DFT results

compound & space group & case & method & remark & result & expt. \\
\hline
K₃In₂Bi₂ & No. 71 & - & r²SCAN+rVV10 & - & In–In nearest-neighbor distance 2.73 Å; minimum In–Bi interatomic distance 2.89 Å; minimum K–Bi interatomic distance 3.67 Å; minimum K–In interatomic distance 3.76 Å & - \\
MgZn₃ & No. 59 & - & DFT-r2SCAN & - & Zn–Zn nearest-neighbor distance 2.58 Å; minimum Mg–Zn interatomic distance 2.84 Å & - \\
gallium(III) nitride & - & Sn diffusing interstitially, wurtzite, net charge +4 & DFT-HSE06 & In r2SCAN a form with the displaced host atom further from the guest, or the host further rearranged, lies up to 0.5 eV below the lowest compact form; this method missed its lab check & hopping barrier within the (0 0 1) plane 2.07 eV & - \\
Na₂Sm₂PaS₆ & No. 12 & - & r²SCAN+rVV10 & - & CBM effective mass 0.93 m_0 & - \\
Nd2SiO4Se & Pbcm & - & DFT-HSE06 & 4f levels left out & calculated smallest direct band-gap energy Eg,dir 3.67 eV & - \\
Pt₇Cu₂ & No. 162 & - & OFR2 & - & electronic DOS in a window of about ±0.4 eV centered on the Fermi energy 1.108 states/eV per atom & - \\
Ca5Sn3 & P63/mcm & - & DFT-r2SCAN & - & unscreened plasma frequency 1.82 eV; rms band velocity at the Fermi level 2.24 ×10⁵ m/s; ρλ 35.1 ×10⁻¹⁶ Ω m²; smallest principal plasma frequency 1.28 eV; maximum plasma energy ħω_p 2.58 eV; ρ0λ along the best axis 18.4 ×10⁻¹⁶ Ω m² & - \\
In₄GaBP₆ & No. 21 & - & PET-OMat-S (machine-learned potential) & - & lowest ω_opt(Γ) (< 0 if imaginary) 61.91 1/cm; direction-averaged lattice contribution to the thermal conductivity at 300 K 15.51 W/m·K; isotopically pure lattice thermal conductivity κ_pure at 300 K, averaged over x, y and z 15.60 W/m·K & - \\
potassium tellurate(IV) & No. 147 & F_O, under the most favorable growth conditions for the defect & r²SCAN with HSE06 band edges & - & defect formation energy E^f for a mid-gap Fermi level 0.86 eV & - \\
Ag₂CdSiSe₃S & No. 8 & p-type carriers & r²SCAN+SOC & The undoped crystal's own electrons and holes change the coefficient by 10 μV/K or more up to 10¹⁸ per cm³ at 900 K, and the second set's often at heavier doping and lower temperature too. Those values hang on the gap, and on giving electrons and holes the same relaxation time. r2SCAN usually makes a gap too narrow. HSE06 gives these bands a gap of 1.51 eV & (PF/τ)_max (300 K) 8.4 ×10¹⁰ W/(m K² s); (PF/τ)_max (600 K) 26 ×10¹⁰ W/(m K² s); (PF/τ)_max (900 K) 39 ×10¹⁰ W/(m K² s) & - \\
gamma-manganese(IV) oxide & No. 12 & - & DFT-HSE06 & - & calculated band-gap energy 2.34 eV & MnO2 (β): band gap = 0.26 eV (thermal gap from intrinsic conduction, intrinsic conductivity vs temperature) \\
HfPd₃In₂ & No. 65 & - & DFT-r2SCAN & - & stiffness coefficient c11 214 GPa; stiffness coefficient c12 82.0 GPa; stiffness coefficient c13 112 GPa; stiffness coefficient c22 205 GPa; stiffness coefficient c23 108 GPa; stiffness coefficient c33 166 GPa & - \\